BaPr2PdO5 in P4/mbm, at 600 K
functional: r2SCAN
frequency at which the normalised accumulated lattice thermal conductivity reaches 50%: 71 cm⁻¹
frequency at which the normalised accumulated lattice thermal conductivity reaches 90%: 368 cm⁻¹

Ca3IrO6 in R-3, at 600 K
functional: r2SCAN
frequency at which the normalised accumulated lattice thermal conductivity reaches 50%: 58 cm⁻¹
frequency at which the normalised accumulated lattice thermal conductivity reaches 90%: 148 cm⁻¹

rhombohedral TiTa(PO4)3 in R3c, 300 K
functional: r2SCAN
frequency at which the normalised accumulated lattice thermal conductivity reaches 50%: 79 cm⁻¹

stannite-type CuZn2InS4, 300 K
functional: r2SCAN
frequency at which the normalised accumulated lattice thermal conductivity reaches 50%: 42 cm⁻¹
frequency at which the normalised accumulated lattice thermal conductivity reaches 90%: 75 cm⁻¹

InAsS3 in Pnma, at 300 K
functional: r2SCAN+rVV10
frequency at which the normalised accumulated lattice thermal conductivity reaches 50%: 39 cm⁻¹
frequency at which the normalised accumulated lattice thermal conductivity reaches 90%: 117 cm⁻¹

orthorhombic BaCaMgP2 in Cmc21, 300 K
functional: r2SCAN+rVV10
frequency at which the normalised accumulated lattice thermal conductivity reaches 50%: 46 cm⁻¹
frequency at which the normalised accumulated lattice thermal conductivity reaches 90%: 192 cm⁻¹

trigonal BaCoO2 in P3121, 300 K
functional: r2SCAN+U
frequency at which the normalised accumulated lattice thermal conductivity reaches 50%: 40 cm⁻¹
frequency at which the normalised accumulated lattice thermal conductivity reaches 90%: 97 cm⁻¹

trigonal BaGeV2O8 in P-3, 600 K
functional: r2SCAN
frequency at which the normalised accumulated lattice thermal conductivity reaches 50%: 86 cm⁻¹
frequency at which the normalised accumulated lattice thermal conductivity reaches 90%: 398 cm⁻¹